{"formula": "ScNiAs", "sg": "F-43m, #216", "case": "carriers: holes", "xc": "PBEsol, with the gap widened to HSE06's", "ion-clamped dielectric constant (Eg increased to the HSE06 value)": 16.3, "static dielectric constant with the band gap corrected to the HSE06 value": 19.9}
{"formula": "Ba2PCl", "sg": "R-3m, #166", "case": "carriers: holes", "xc": "PBEsol, with the gap widened to HSE06's", "ion-clamped dielectric constant (Eg increased to the HSE06 value)": 4.9, "static dielectric constant with the band gap corrected to the HSE06 value": 19.0}
{"formula": "cadmium metaarsenate (CdAs2O6)", "sg": "P-31m, #162", "xc": "PBEsol, with the gap widened to HSE06's", "ion-clamped dielectric constant (Eg increased to the HSE06 value)": 3.6, "static dielectric constant with the band gap corrected to the HSE06 value": 10.8}